DFT results

face-centered cubic Co | DFT (LDA) | cell volume V 40.04 Å³ | number of atoms in the cell 4
FeRu2LaO6 (space group R3, no. 146) | PET-OMat-S (machine-learned potential) | cell volume (hexagonal axes, Z = 3) 356.1 Å³
Ca4As2BrI (space group R-3m, no. 166) | SevenNet-0 (machine-learned potential) | volume of the conventional unit cell (hexagonal axes) 727.6 Å³ | number of formula units Z 3 | volume per atom 30.32 Å³
Pd12Ca2As7 (space group P-3, no. 147) | DFT-r2SCAN | volume of the conventional unit cell 357.2 Å³ | number of atoms in the cell 21 | volume per atom 17.01 Å³
CePH (space group P63/mmc) | r²SCAN+rVV10 | unit cell volume 96.30 Å³ | number of atoms in the cell 6
WCo (space group Pm-3m, no. 221) | DFT-PBEsol (remark: not the ground state) | volume of the unit cell (2 atoms) 26.17 Å³ | volume per atom 13.08 Å³
CaYSe2 (space group P4/mmm) | DFT-r2SCAN | unit cell volume (Z = 1) 98.80 Å³
Sn2PbSi5 (space group Cm) | DFT-r2SCAN | cell volume 411.1 Å³ | number of atoms in the cell 16
Ni3Co3Pt2 (space group P4mm, no. 99) | EAM (force field) | unit cell volume 93.17 Å³ | number of formula units Z 1 | volume per atom 11.65 Å³
Au2CaS2 (space group I41/amd, no. 141) | DFT-r2SCAN | volume of the conventional unit cell 446.6 Å³ | number of formula units Z 4
CrB-type YGe | optB88-vdW | unit cell volume 186.0 Å³ | number of atoms in the cell 8
CoPdFe (space group P-3m1) | DFT-PBEsol | volume of the unit cell 74.00 Å³ | number of formula units Z 2 | volume per atom 12.33 Å³
RuU2C2 (space group I4/mmm, no. 139) | DFT-r2SCAN (remark: doubtful) | cell volume V 149.1 Å³ | number of formula units Z 2 | volume per atom 14.91 Å³
CdCuS2 (space group P-4m2, no. 115) | RPBE | unit cell volume (4 atoms) 90.18 Å³ | volume per atom 22.54 Å³
ordered In0.5Ga0.5 (space group Aem2, no. 39) | revPBE | cell volume V (16 atoms) 422.6 Å³
AcTb3S6 (space group P21/m, no. 11) | r²SCAN+rVV10 | volume of the unit cell (20 atoms) 491.6 Å³
CuCl2 (space group Cc, no. 9) | DFT-r2SCAN | cell volume V (Z = 4) 259.1 Å³ | volume per atom 21.59 Å³
GaZr3N (space group Cmcm, no. 63) | MACE-MPA-0 (machine-learned potential) | cell volume V 340.1 Å³ | number of atoms in the cell 20
AgCuF4 (space group P-1) | DFT-r2SCAN | unit-cell volume (6 atoms) 79.86 Å³
BaIrPtO6 (space group P312) | DFT-HSE06 | unit cell volume (Z = 1) 137.4 Å³
HfZrO4 (space group P-4m2) | PBE+rVV10L | cell volume V (6 atoms) 67.50 Å³
B2 AlIr | RPBE | volume of the unit cell 27.75 Å³ | number of atoms in the cell 2
Ti (space group Im-3m, no. 229) | DFT-PBEsol | volume of the unit cell (2 atoms) 33.00 Å³ | volume per atom 16.50 Å³
Sr2Mn2OTe2F2 (space group I4/mmm) | DFT-r2SCAN | unit cell volume (18 atoms) 363.6 Å³
CrNb3ZrN5 (space group Imm2, no. 44) | PET-OMat-S (machine-learned potential) | volume of the conventional unit cell (Z = 2) 216.8 Å³
In3CuSi2 (space group P63/mmc, no. 194) | DFT-r2SCAN | unit cell volume (Z = 2) 280.7 Å³
rhombohedral graphite (C) (space group R-3m) | r²SCAN+rVV10 | volume of the conventional unit cell (hexagonal axes, 6 atoms) 52.43 Å³ | volume per atom 8.738 Å³
Ca2Ag2Ni7Au (space group Pm) | DFT-HSE06 | cell volume V 176.9 Å³ | number of atoms in the cell 12
BeCd3O4 (space group Pmn21, no. 31) | DFT-r2SCAN | cell volume V (Z = 2) 210.7 Å³
Ni2SiP3 (space group R-3, no. 148) | DFT (LDA) | volume of the conventional unit cell (hexagonal axes, Z = 6) 471.2 Å³
In2Se3 (space group Imm2, no. 44) | r²SCAN+rVV10 | unit cell volume (Z = 2) 290.4 Å³ | volume per atom 29.04 Å³
SnSi3C4 (space group P3m1) | LAK | unit cell volume 94.98 Å³ | number of atoms in the cell 8